DFT results

compound	space group	case	functional	remark	result
La6Ni2Ga	Immm	-	r²SCAN	-	avg. Bader vol. (La) 29.3 Å^3; avg. Bader vol. (Ni) 23.7 Å^3; avg. Bader vol. (Ga) 35.3 Å^3
V6GeSb	Pm-3	(111) surface, ending in half a plane of Ge over 3 V	r²SCAN	-	γ_surf 2.27 J m⁻²
Ta2BP	P63/mmc	-	r²SCAN	-	Drude plasma energy ħΩ_p 3.29 eV; √⟨v_F²⟩ 5.28 ×10⁵ m/s; product of electrical resistivity ρ and carrier mean free path λ 25.7 ×10⁻¹⁶ Ω m²; lowest plasma frequency ω_p 3.00 eV; maximum Drude plasma frequency 3.78 eV; electrical resistivity times electron mean free path (ρ·λ) for transport along the best axis 23.5 ×10⁻¹⁶ Ω m²
MgB2C2	Cmce	interstitial C, in the growth limit that most favours this defect	r²SCAN with HSE06 band edges	further charges may be stable	defect formation enthalpy with the Fermi energy at midgap 3.36 eV
KLiCdO2	C2/m	-	r²SCAN	-	lowest optical-branch frequency at the BZ center (negative for an imaginary mode) 54.08 cm⁻¹; mean electronic dielectric constant ε_∞ 3.480; zero-frequency electronic refractive index (directional average) 1.865
Ba2NbF8	Cm	-	r²SCAN and HSE06	-	single-crystal elastic constant C46 -3.1 GPa
olivine-type CaMgGeO4	-	-	r²SCAN	-	0 K compliance matrix element S11 8.60 1/TPa; 0 K compliance matrix element S22 7.91 1/TPa; 0 K compliance matrix element S33 5.23 1/TPa; 0 K compliance matrix element S12 -2.93 1/TPa; 0 K compliance matrix element S13 -1.42 1/TPa; 0 K compliance matrix element S23 -1.52 1/TPa
Ba2AuSnSe5	Cmc21	-	HSE06	-	calculated electronic band gap 0.00 eV
Sr3GeS4	Pmn21	-	r²SCAN+rVV10	-	D_calc 3.65 g/cm^3
Cs2SrCdI6	P-3m1	-	r²SCAN+rVV10	-	ΔE vs. competing phases 27 meV/atom
Ba8Pt2Au3	C2/m	-	r²SCAN	-	mean Bader effective charge Q_B of Ba 0.98 e; mean Bader effective charge Q_B of Pt -1.76 e; mean Bader effective charge Q_B of Au -1.43 e
PdZn2	Cmm2	-	r²SCAN	-	resistivity–mean free path product along the worst axis 37.4 ×10⁻¹⁶ Ω m²
V2Ru3Ge2	R3m	-	r²SCAN	-	bulk modulus 229 GPa
NiSnBi	R-3m	-	r²SCAN+rVV10	metallic, and in good metals electrons carry most of the heat	Pugh's ductility index (B/G) 3.11; longitudinal sound velocity 2.95 km s⁻¹; shear-wave speed c_s 1.40 km s⁻¹; average sound velocity 1.57 km s⁻¹; T_Debye 165 K; κ_L,min 0.40 W/(m·K)
hexagonal Mg(10-11) grown on tetragonal AlInAs2(100) [zincblende (110)]	-	-	r²SCAN+rVV10	this method failed a lab check: work of separation	ideal work of separation 1.20 J m⁻²
K3OBr	Pm-3m	-	r²SCAN	-	D_calc 2.522 g/cm^3; mean NN distance 2.814 angstrom; unit-cell parameter a 5.197 angstrom; avg. NN distance at the K site (2 neighbors) 2.598 angstrom
monoclinic lithium stannate	-	electrons in the conduction band	r²SCAN + SOC	-	Seebeck coefficient at 900 K and a carrier concentration of 1e+18 cm⁻³ -536 uV/K; Seebeck coefficient at 900 K and a carrier concentration of 1e+19 cm⁻³ -340 uV/K; Seebeck coefficient at 900 K and a carrier concentration of 1e+20 cm⁻³ -158 uV/K
alpha-CF4	C2/c	at 3 GPa	HSE06+D3	-	mean NN distance 1.323 angstrom; shortest F–X distance (X in the first shell) 1.322 angstrom; longest center-to-vertex distance in the F coordination polyhedron 1.323 angstrom
Tl2NiCo3F12	C2/m	-	r²SCAN+U	-	volume 15.1 Å³/atom
film of orthorhombic YGe(010) on tetragonal AlGaAs2(100) [zincblende (110)]	-	-	r²SCAN+rVV10 with HSE06 band edges	this method failed a lab check: a barrier's change between two metals on one substrate	φ_Bn 1.13 eV; φ_Bp 0.62 eV
Li2AgNp3S8	R3m	-	r²SCAN	-	calculated minimum direct energy gap 0.51 eV; calculated band gap with SOC 0.39 eV
Sr2Mg(BO3)2	C2/m	-	the Bethe-Salpeter equation for an X-ray absorption spectrum (on r²SCAN's bands)	-	X-ray absorption cross section at the first maximum of the oxygen K edge from the Bethe–Salpeter equation 1.51 Mb
(111)-oriented BaCdPo2 surface	Pnma	-	r²SCAN+rVV10	-	γ_surf 0.50 J m⁻²
SrCa2Ag	P4mm	-	r²SCAN+SOC	-	heat of formation -0.12 eV/atom